## (001) Cu1 I1 Te2 surface (space group P2_1/c, #14), I-terminated, with 2 Te beneath
r2SCAN+rVV10 results
cleavage energy: 22.0 meV/Å²
isotropic part of the surface stress tensor (positive for tension): 0.1 N/m

## (0001) Bi2 Ge1 Se4 surface (space group R-3m, #166), Se-terminated, with Bi beneath
r2SCAN+rVV10 results
cleavage energy: 19.1 meV/Å²
isotropic part of the surface stress tensor (positive for tension): 0.1 N/m

## (0001) Sb2 Sn1 Te4 surface (space group R-3m, #166), Te-terminated, with Sb beneath
r2SCAN+rVV10 results
cleavage energy: 20.2 meV/Å²
isotropic part of the surface stress tensor (positive for tension): 0.2 N/m